First-principles data

LiC8I (P3); r2SCAN+rVV10; conventional cell volume (30 atoms): 390.3 Å³; volume per atom: 13.01 Å³
CuAu (P-3m1); HSE06; conventional cell volume (Z = 2): 60.81 Å³
Ti2C (dititanium carbide) (P42/mnm); PET-OMat-S (machine-learned potential); conventional cell volume: 79.30 Å³; number of formula units Z: 2
HfSnO4 (Cmmm); LDA; conventional cell volume (Z = 2): 145.9 Å³; volume per atom: 12.16 Å³
Hf2Zr2TiN5 (R-3m); SevenNet-l3i5 (machine-learned potential); conventional cell volume (hexagonal axes): 347.0 Å³; number of formula units Z: 3
SnZn7S7Se (P3m1); PBEsol+D3(BJ); conventional cell volume (16 atoms): 320.8 Å³
CdSn2O2Cl2 (C2/m); rev-vdW-DF2; conventional cell volume (Z = 2): 298.4 Å³
BiCrO3 (bismuth chromite) (R3c); PBEsol; conventional cell volume (hexagonal axes): 346.9 Å³; number of atoms in the cell: 30
Sb2Se2Te (R3m); LDA; conventional cell volume (hexagonal axes): 419.5 Å³; number of atoms in the cell: 15; volume per atom: 27.96 Å³
Au4Zn (I4/mmm); PET-OMat-S (machine-learned potential); conventional cell volume: 172.3 Å³; number of atoms in the cell: 10
NaAgB2H8 (P3m1); PBEsol; conventional cell volume: 132.5 Å³; number of formula units Z: 1; volume per atom: 11.04 Å³
Ag6SnF12 (R-3); r2SCAN; conventional cell volume (hexagonal axes, 57 atoms): 862.4 Å³
La2Rh4FeP3 (P-4m2); r2SCAN; conventional cell volume (10 atoms): 169.8 Å³
Sn6SiO8 (F-43m); r2SCAN; conventional cell volume (Z = 4): 1111 Å³
CaIrSi3 (I4mm); SevenNet-0 (machine-learned potential); conventional cell volume: 176.1 Å³; number of atoms in the cell: 10
Y7Rh20B14 (Fmmm); r2SCAN; conventional cell volume (Z = 4): 2160 Å³
La3RuSn (P-1); r2SCAN; conventional cell volume (10 atoms): 295.7 Å³
rutile-type iridium dioxide; PBEsol; conventional cell volume: 63.06 Å³; number of formula units Z: 2; volume per atom: 10.51 Å³
Ba2InO4 (I4/mmm); AM05; conventional cell volume: 239.1 Å³; number of formula units Z: 2
BeIn2GeN4 (I-4); r2SCAN+rVV10; conventional cell volume: 191.0 Å³; number of atoms in the cell: 16; volume per atom: 11.94 Å³
Ti6GaAs2 (P-62m); mBEEF; conventional cell volume: 143.8 Å³; number of formula units Z: 1
rock-salt magnesium selenide (Fm-3m); PET-OMat-S (machine-learned potential); conventional cell volume: 167.0 Å³; number of atoms in the cell: 8
Zn2(OH)4·3H2O (C2); r2SCAN+rVV10; conventional cell volume (38 atoms): 297.2 Å³; volume per atom: 7.820 Å³
Rb3K5O4 (Cm); r2SCAN; conventional cell volume (24 atoms): 554.4 Å³; volume per atom: 23.10 Å³
ZrMn6GaSi5 (P-6m2); SevenNet-0 (machine-learned potential); conventional cell volume: 167.1 Å³; number of atoms in the cell: 13
Pb3Zn3Se5Te (P3m1); r2SCAN+rVV10; conventional cell volume: 363.1 Å³; number of formula units Z: 1; volume per atom: 30.26 Å³
Pd2As (Fm-3m); PBEsol; conventional cell volume (Z = 4): 198.0 Å³
LaGaN (Cmcm); r2SCAN+rVV10; conventional cell volume: 216.5 Å³; number of atoms in the cell: 12
SrPdF4 (Fddd); r2SCAN; conventional cell volume (48 atoms): 725.8 Å³
HfPdNi2Ge2 (P4mm); PET-OMat-S (machine-learned potential); conventional cell volume (Z = 1): 89.47 Å³
antifluorite dimagnesium plumbide; r2SCAN; conventional cell volume: 316.2 Å³; number of formula units Z: 4; volume per atom: 26.35 Å³
ZrN (zirconium mononitride) (P63/mmc); LDA; conventional cell volume (4 atoms): 46.19 Å³